Calculated properties

r2SCAN gives monoclinic Ca2Y3Sn4 (P21/c, No. 14) a Drude plasma frequency of 1.04 eV, a Fermi-surface rms average of v_F of 2.06 ×10⁵ m/s, a ρλ of 104 ×10⁻¹⁶ Ω m², a smallest principal plasma frequency of 0.76 eV, a maximum plasma frequency of 1.24 eV and a ρλ along the most favorable axis of 77.3 ×10⁻¹⁶ Ω m².
rev-vdW-DF2 gives trigonal HfSn4Se10 (P-3m1, No. 164) (-3% uniaxial strain along [1-100]) a V/N of 25.7 Å³ per atom.
r2SCAN predicts that tetragonal ScRh2PtB (P4/mmm, No. 123) (on the lattice of ScRh2NiB) has a lowest zone-center optical phonon frequency (negative if imaginary) of -63.83 cm-1.
r2SCAN+rVV10 predicts that triclinic AsS2 (P-1, No. 2) has an elastic modulus c44 of 13.2 GPa, an elastic modulus c55 of 27.7 GPa, an elastic modulus c66 of 9.9 GPa, an elastic modulus c14 of 5.4 GPa, an elastic modulus c15 of 3.3 GPa and an elastic modulus c16 of -0.9 GPa.
PET-OMAD-S (machine-learned potential) predicts that rhombohedral SrNiF6 (R-3m, No. 166) has a lowest zone-center optical phonon frequency (negative if imaginary) of 38.75 cm-1.
r2SCAN gives a (010)-oriented surface of double perovskite Ca2AlTaO6 a surface energy γ of 1.56 J/m².
r2SCAN+U gives monoclinic Ag2NiMnO4 (P2/m, No. 10) a shear modulus G of 44.2 GPa, a Young modulus of 121 GPa, a Poisson's ratio (μ) of 0.37, a density of 6.93 g/cc, a bulk modulus B of 147 GPa and an A_U of 6.4.
r2SCAN+rVV10 predicts that P63/mmc PdTe(10-10) on P21/c La2Si2O7(001) has a shortest interfacial contact distance of 2.06 Å and a dipole potential step across the interface of 0.657 eV.
r2SCAN predicts that Y2CuGa2Ge (P-6m2) has a ρ × λ (worst axis) of 41.6 ×10⁻¹⁶ Ω m².
r2SCAN gives orthorhombic Lu3Ru2Ge3 (Cmcm, No. 63) an interband ε_2 at 0.5 eV of 20, an interband ε_2 at 0.75 eV of 21, an interband ε_2 at 1 eV of 33, an interband ε_2 at 1.25 eV of 28, an interband ε_2 at 1.5 eV of 24 and an interband ε_2 at 2 eV of 15.
vdW-DF3-opt1 predicts that a (110)-oriented surface of orthorhombic Cu5P2 (Ibam, No. 72) (10.2 Å film) (remark: doubtful: it includes the strain energy of another functional's geometry) has a surface energy γ of 1.13 J/m².
r2SCAN+U predicts that orthorhombic NdCrO3 (Pnma, No. 62) has an rms vibrational amplitude of O in the a direction at 298 K of 0.075 Å, a u_rms(O) along b at 298 K of 0.073 Å and an rms vibrational amplitude of oxygen in the c direction at 298 K of 0.072 Å.
MACE-MPA-0 (machine-learned potential) predicts that cubic TiNiZnIn (F-43m, No. 216) has a lowest zone-center optical phonon frequency (negative if imaginary) of 111.3 cm-1.
r2SCAN gives LaCuZnAl2 (Imm2) a Re(ε) at 633 nm of -1.2 and an imaginary permittivity ε″ at 633 nm of 22.
r2SCAN+rVV10 gives HgCd2SeS2 (Cmc21) a centroid of the Hg-projected phonon DOS of 58 cm-1, a centroid of the Cd-projected phonon DOS of 99 cm-1, a centroid of the Se-projected phonon DOS of 148 cm-1 and a centroid of the S-projected phonon DOS of 247 cm-1.
r2SCAN+D3(BJ) gives an atomically thin sheet of rhombohedral Sb2S2Te (R-3m, No. 166) (2 layers) a cleaving energy of 0.32 J/m².
r2SCAN + spin-orbit coupling predicts that holes in rhombohedral TlClO3 (R3m, No. 160) has a Seebeck coefficient at 600 K and a carrier concentration of 1e+18 cm⁻³ of 844 μV K⁻¹, a Seebeck coefficient at 600 K and a carrier concentration of 1e+19 cm⁻³ of 645 μV K⁻¹, a Seebeck coefficient at 600 K and a carrier concentration of 1e+20 cm⁻³ of 447 μV K⁻¹ and a Seebeck coefficient at 600 K and a carrier concentration of 1e+21 cm⁻³ of 249 μV K⁻¹.
HSE06 predicts that Cs2SnCl3Br (I4mm) has a theoretical E_g of 2.18 eV.
r2SCAN predicts that monoclinic Y6ScInN8 (P2/m, No. 10) (+1.6% uniaxial strain along [100], other dimensions held) has a direction-averaged hole mass m_h (harmonic mean) of 0.488 mₑ, a strain energy per atom of 3.395 meV/atom and a uniaxial normal stress (compression negative) of 5.111 GPa.
diffusion Monte Carlo on cohesion (with LDA's fixed nodes, against r2SCAN+rVV10) gives orthorhombic (ClO2F)(ClOF3) (Pnma, No. 62) a change in cohesive energy on going from DFT to diffusion QMC of -0.26 eV atom⁻¹.
r2SCAN gives tetragonal Mg2AgAu9 (P4/mmm, No. 123) a Re(ε) at 633 nm of -13 and an imaginary permittivity ε″ at 633 nm of 4.5.
r2SCAN + spin-orbit coupling gives AlCrO3 (R-3) an orbital magnetic moment of chromium with spins along c of -0.024 μB and a chromium orbital moment m_orb for S ∥ a of -0.023 μB.
r2SCAN gives hexagonal Ca5Rh19P12 (P-62m, No. 189) a Re(ε) at 633 nm of 5.1 and an imaginary permittivity ε″ at 633 nm of 23.
r2SCAN gives tetragonal Sc4TiCu5 (P4/mmm, No. 123) a Drude plasma frequency of 4.35 eV, a Fermi-surface rms average of v_F of 4.34 ×10⁵ m/s, a ρλ of 12.0 ×10⁻¹⁶ Ω m², a smallest principal plasma frequency of 3.03 eV, a maximum plasma frequency of 4.88 eV and a ρλ along the most favorable axis of 9.88 ×10⁻¹⁶ Ω m².